First-principles data

With r²SCAN, we obtain for Sc2RuBi (P4/mmm) a width of the hyperbolic region of 0.00 eV and a mean imaginary dielectric constant ε₂ due to interband transitions at wavelengths of 800 to 2500 nm of 34.

Calculations on CsKPtP2 (Cmcm) with r2SCAN+rVV10 yield an average atomic basin volume of cesium from Bader analysis of 36.3 Å^3, an average atomic basin volume of potassium from Bader analysis of 20.8 Å^3, an average atomic basin volume of platinum from Bader analysis of 23.7 Å^3 and an average atomic basin volume of phosphorus from Bader analysis of 28.7 Å^3.

Calculations on LaAlSi (I4_1md) with r²SCAN (remark: metallic, and in good metals electrons carry most of the heat) yield a B/G of 1.39, a longitudinal sound velocity of 5.85 km s⁻¹, a shear wave velocity of 3.54 km s⁻¹, an average sound speed v_avg of 3.92 km s⁻¹, a Debye temperature of 410 K and a minimum lattice contribution to the thermal conductivity of 0.89 W/m-K.

Calculations on Pb2Pa2O7 (Cmmm) with r²SCAN yield an electronic band gap at the r2SCAN level without SOC of 2.37 eV.